Calculated properties

| Compound | Symmetry | Case | Theory | Remark | Result |
|---|---|---|---|---|---|
| TiNiCu | I4mm | - | PBEsol | - | lowest q = 0 optical phonon frequency ν_opt (minus sign if imaginary) 196.3 cm^-1 |
| Mg2 O1 S1 | Cm, #8 | - | r²SCAN | - | lowest q = 0 optical phonon frequency ν_opt (minus sign if imaginary) 93.32 cm^-1 |
| rutile SnO2 | - | -2% uniaxial strain along [001] | r²SCAN | - | lowest q = 0 optical phonon frequency ν_opt (minus sign if imaginary) 113.5 cm^-1 |
| Al1 In1 Pd2 Ti2 Zn2 | P-4m2, #115 | - | PET-OMat-S (machine-learned potential) | - | lowest q = 0 optical phonon frequency ν_opt (minus sign if imaginary) 38.87 cm^-1 |
| Al1 Nb2 | I4/mmm, #139 | - | HSE06 | - | lowest q = 0 optical phonon frequency ν_opt (minus sign if imaginary) 154.2 cm^-1 |
| HfNb2Pt | P42/mmc | - | PET-OMat-S (machine-learned potential) | - | lowest q = 0 optical phonon frequency ν_opt (minus sign if imaginary) 81.14 cm^-1 |
| As1 S1 Sn2 | R-3m, #166 | -3.6% uniaxial strain along [11-20], other dimensions held | r²SCAN | - | lowest q = 0 optical phonon frequency ν_opt (minus sign if imaginary) 15.38 cm^-1 |
| Fe1 Ir1 Pt1 Ti1 | Pmmm, #47 | - | PBEsol | - | lowest q = 0 optical phonon frequency ν_opt (minus sign if imaginary) 108.7 cm^-1 |
| Cu1 Pd2 Sn4 | R-3m, #166 | -0.8% biaxial strain in the (10-10) plane | r²SCAN | - | lowest q = 0 optical phonon frequency ν_opt (minus sign if imaginary) 50.30 cm^-1 |
| Ag3 Ti2 | C2/m, #12 | - | r²SCAN | - | lowest q = 0 optical phonon frequency ν_opt (minus sign if imaginary) 110.5 cm^-1 |
| α-Li2O | - | - | PBEsol | - | lowest q = 0 optical phonon frequency ν_opt (minus sign if imaginary) 450.6 cm^-1; average lattice thermal conductivity at 300 K 20.79 W m-1 K-1; mean κ_lat of the monoisotopic crystal at T = 300 K 21.48 W m-1 K-1 |
| Hf3 N4 V1 | Pmmm, #47 | - | MACE-MPA-0 (machine-learned potential) | - | lowest q = 0 optical phonon frequency ν_opt (minus sign if imaginary) 86.05 cm^-1 |
| Cu1 Ge1 Ti2 | P4/mmm, #123 | on the lattice of Ti2CuSn | HSE12s | - | lowest q = 0 optical phonon frequency ν_opt (minus sign if imaginary) 105.5 cm^-1 |
| Ge1 Sn1 | P3m1, #156 | +1.5% biaxial strain in the (11-20) plane | PBEsol | - | lowest q = 0 optical phonon frequency ν_opt (minus sign if imaginary) 34.43 cm^-1 |
| Mg2 S7 Zn5 | R3m, #160 | - | PBEsol | - | lowest q = 0 optical phonon frequency ν_opt (minus sign if imaginary) 32.67 cm^-1 |
| O1 Pb3 Sn1 | Pm-3m, #221 | on the lattice of Ca3SnO | LDA | - | lowest q = 0 optical phonon frequency ν_opt (minus sign if imaginary) 47.30 cm^-1 |
| BaSi2 | P4332 | -1.2% biaxial strain in the (001) plane | r²SCAN | - | lowest q = 0 optical phonon frequency ν_opt (minus sign if imaginary) 59.60 cm^-1 |
| In2Ga3AsSb4 | R3m | - | r²SCAN | - | lowest q = 0 optical phonon frequency ν_opt (minus sign if imaginary) 30.08 cm^-1; average lattice thermal conductivity at 300 K 13.91 W m-1 K-1; lattice thermal conductivity κ_⊥ (normal to c) at 300 K 15.57 W m-1 K-1; mean κ_lat of the monoisotopic crystal at T = 300 K 14.05 W m-1 K-1 |
| B1 InN | - | -1.6% biaxial strain in the (001) plane | GFN1-xTB (tight binding) | - | lowest q = 0 optical phonon frequency ν_opt (minus sign if imaginary) 230.8 cm^-1 |
| Fr2 Se1 | Fm-3m, #225 | - | GAM | - | lowest q = 0 optical phonon frequency ν_opt (minus sign if imaginary) 42.54 cm^-1; optical birefringence (extraordinary minus ordinary) 0.000 |
| BaSrCa2O2Te2 | P3m1 | +3.6% biaxial strain in the (0001) plane | r2SCAN+D4 | - | lowest q = 0 optical phonon frequency ν_opt (minus sign if imaginary) 47.55 cm^-1; average high-frequency dielectric constant 4.181; directionally averaged long-wavelength refractive index 2.045; optical birefringence (extraordinary minus ordinary) -0.017 |
| S2 Se1 Te1 Zn4 | Cm, #8 | +1.2% uniaxial strain along [100] | PBEsol | - | lowest q = 0 optical phonon frequency ν_opt (minus sign if imaginary) 48.74 cm^-1 |
| Mn4Fe3Ni | P4/mmm | - | r²SCAN | doubtful: the cells may be in different spin or electronic states, so their differences needn't come from the stated change | lowest q = 0 optical phonon frequency ν_opt (minus sign if imaginary) 114.3 cm^-1 |
| In2Ga2AlAs5 | I-4m2 | - | PBEsol | - | lowest q = 0 optical phonon frequency ν_opt (minus sign if imaginary) 45.73 cm^-1; average lattice thermal conductivity at 300 K 15.36 W m-1 K-1; lattice thermal conductivity κ_⊥ (normal to c) at 300 K 17.71 W m-1 K-1; mean κ_lat of the monoisotopic crystal at T = 300 K 15.42 W m-1 K-1 |
| NaCuC2 | P4/mmm | +1% uniaxial strain along [100] | r2SCAN+D4 | - | lowest q = 0 optical phonon frequency ν_opt (minus sign if imaginary) 99.87 cm^-1 |
| Ni1 Ta1 | P4/nmm, #129 | +1.5% biaxial strain in the (001) plane | PET-MAD-S 1.6 (machine-learned potential) | - | lowest q = 0 optical phonon frequency ν_opt (minus sign if imaginary) 129.9 cm^-1 |
| C3 Mo1 Nb1 V2 | R3m, #160 | - | PBEsol | - | lowest q = 0 optical phonon frequency ν_opt (minus sign if imaginary) 95.39 cm^-1; ρ_ph(300 K) in the ab plane 44.14 micro-ohm cm; c-axis resistivity due to electron-phonon scattering at 300 K 82.58 micro-ohm cm; λ_ep 0.429; electronic mean free path at T = 300 K 3.185 nm |
| In2 N1 Sc4 | I4/mmm, #139 | - | MACE-MPA-0 (machine-learned potential) | - | lowest q = 0 optical phonon frequency ν_opt (minus sign if imaginary) 74.64 cm^-1 |
| Hf3 Mo1 N4 | I4/mmm, #139 | - | PET-OMAD-S (machine-learned potential) | - | lowest q = 0 optical phonon frequency ν_opt (minus sign if imaginary) -165.8 cm^-1 |
| YPb | Cmcm | - | r²SCAN | - | lowest q = 0 optical phonon frequency ν_opt (minus sign if imaginary) 42.42 cm^-1 |
| AlIn6GaN8 | P3m1 | - | r²SCAN | - | lowest q = 0 optical phonon frequency ν_opt (minus sign if imaginary) 40.31 cm^-1; average lattice thermal conductivity at 300 K 44.85 W m-1 K-1; lattice thermal conductivity κ_⊥ (normal to c) at 300 K 53.37 W m-1 K-1; c-axis lattice thermal conductivity at 300 K 27.81 W m-1 K-1; mean κ_lat of the monoisotopic crystal at T = 300 K 45.36 W m-1 K-1 |
| ZrSe2Br2 | C2/m | -3.6% biaxial strain in the (001) plane, other dimensions held | rVV10 | - | lowest q = 0 optical phonon frequency ν_opt (minus sign if imaginary) 61.33 cm^-1 |